Calculations on Er(OH)2Cl (space group P21/m, No. 11) with r2SCAN+rVV10 yield a one-dimensional rms displacement of Er atoms at 0 K of 0.032 Å, a one-dimensional rms displacement of O atoms at 0 K of 0.056 Å, a one-dimensional rms displacement of H atoms at 0 K of 0.138 Å and a one-dimensional rms displacement of Cl atoms at 0 K of 0.056 Å.
With r2SCAN+rVV10, we obtain for CaCd2Sb2 (space group P-3m1) a one-dimensional rms displacement of Ca atoms at 0 K of 0.058 Å, a one-dimensional rms displacement of Cd atoms at 0 K of 0.047 Å and a one-dimensional rms displacement of Sb atoms at 0 K of 0.041 Å.
Calculations on Cu2S (space group P43212, No. 96) with r2SCAN meta-GGA yield a one-dimensional rms displacement of Cu atoms at 0 K of 0.051 Å and a one-dimensional rms displacement of S atoms at 0 K of 0.050 Å.
Calculations on ScZrMoO6 (space group P42nm, No. 102) with r2SCAN+U yield a one-dimensional rms displacement of Sc atoms at 0 K of 0.042 Å, a one-dimensional rms displacement of Zr atoms at 0 K of 0.036 Å, a one-dimensional rms displacement of Mo atoms at 0 K of 0.032 Å and a one-dimensional rms displacement of O atoms at 0 K of 0.056 Å.
Calculations on ordered In0.5Ga1.5O3 (space group P-1, No. 2) with r2SCAN meta-GGA yield a one-dimensional rms displacement of In atoms at 0 K of 0.033 Å, a one-dimensional rms displacement of Ga atoms at 0 K of 0.036 Å and a one-dimensional rms displacement of O atoms at 0 K of 0.053 Å.
Calculations on ZnCr5S8 (space group I-4m2, No. 119) with r2SCAN meta-GGA yield a one-dimensional rms displacement of Zn atoms at 0 K of 0.045 Å, a one-dimensional rms displacement of Cr atoms at 0 K of 0.043 Å and a one-dimensional rms displacement of S atoms at 0 K of 0.048 Å.
With r2SCAN+rVV10, we obtain for BaLaCuSe2S (space group Cmcm, No. 63) a one-dimensional rms displacement of Ba atoms at 0 K of 0.041 Å, a one-dimensional rms displacement of La atoms at 0 K of 0.036 Å, a one-dimensional rms displacement of Cu atoms at 0 K of 0.057 Å, a one-dimensional rms displacement of Se atoms at 0 K of 0.043 Å and a one-dimensional rms displacement of S atoms at 0 K of 0.052 Å.
Calculations on ordered Mg0.5Cd0.5Te0.5Se0.5 (space group Cc, No. 9) with r2SCAN+rVV10 yield a one-dimensional rms displacement of Mg atoms at 0 K of 0.062 Å, a one-dimensional rms displacement of Cd atoms at 0 K of 0.048 Å, a one-dimensional rms displacement of Te atoms at 0 K of 0.043 Å and a one-dimensional rms displacement of Se atoms at 0 K of 0.047 Å.
With r2SCAN meta-GGA, we obtain for YC2 (space group C2/m, No. 12) a one-dimensional rms displacement of Y atoms at 0 K of 0.036 Å and a one-dimensional rms displacement of C atoms at 0 K of 0.058 Å.
Calculations on gamma0-Li2ZnSiO4 with r2SCAN meta-GGA yield a one-dimensional rms displacement of Li atoms at 0 K of 0.080 Å, a one-dimensional rms displacement of Zn atoms at 0 K of 0.042 Å, a one-dimensional rms displacement of Si atoms at 0 K of 0.041 Å and a one-dimensional rms displacement of O atoms at 0 K of 0.055 Å.
Calculations on ordered Ge0.5Si0.5O2 (space group I-4, No. 82) with r2SCAN meta-GGA yield a one-dimensional rms displacement of Ge atoms at 0 K of 0.039 Å, a one-dimensional rms displacement of Si atoms at 0 K of 0.044 Å and a one-dimensional rms displacement of O atoms at 0 K of 0.061 Å.